Formula, Symmetry, Case, Theory, Remark, Result
S2 Se2 Si1 Sr2, "P2_1/m, no. 11", holes, r2SCAN + spin-orbit coupling, -, absolute Seebeck coefficient S(T = 900 K) at doping level N = 1e+18 cm⁻³ 711 μV/K; absolute Seebeck coefficient S(T = 900 K) at doping level N = 1e+19 cm⁻³ 512 μV/K; absolute Seebeck coefficient S(T = 900 K) at doping level N = 1e+20 cm⁻³ 315 μV/K; absolute Seebeck coefficient S(T = 900 K) at doping level N = 1e+21 cm⁻³ 123 μV/K
In2SnS, I-42d, electrons, r2SCAN + spin-orbit coupling, "The undoped crystal's own electrons and holes change the coefficient by 10 μV/K or more up to 10¹⁸ per cm³ at 300 K, up to 10¹⁸ at 600 K and up to 10¹⁹ at 900 K, and the second set's often at heavier doping and lower temperature too. Those values hang on the gap, and on giving electrons and holes the same relaxation time. r2SCAN can close a real gap. HSE06 gives these bands a gap of 0.25 eV", absolute Seebeck coefficient S(T = 900 K) at doping level N = 1e+18 cm⁻³ -70 μV/K; absolute Seebeck coefficient S(T = 900 K) at doping level N = 1e+19 cm⁻³ -79 μV/K